Simulation summary

CoPd2Al3 (P4/mmm) by HSE06 (remark: doubtful: it relaxed to a cell whose proportions differ from the given one's by over 8%) → unit cell volume (Z = 1) 81.30 Å³
W3MoSi2C6 (P3m1) by HSE06 → unit cell volume 141.4 Å³, number of atoms in the cell 12
CdZr3C2 (P63/mmc) by PBEsol → unit cell volume 193.0 Å³, number of formula units Z 2
Na2TiTeO6 (R-3) by CAM-B3LYP+SOC → unit cell volume (hexagonal axes) 325.4 Å³, number of atoms in the cell 30
SrLi2Cu (Cmcm) by PET-OMat-S (machine-learned potential) → unit cell volume (16 atoms) 383.1 Å³
wurtzite CuCl by SevenNet-0 (machine-learned potential) → unit cell volume 79.28 Å³, number of atoms in the cell 4
BN (P-6m2) by LDA → unit cell volume 34.53 Å³, number of formula units Z 2
LiMg2Zn (Fm-3m) by MACE-MPA-0 (machine-learned potential) → unit cell volume 288.3 Å³, number of formula units Z 4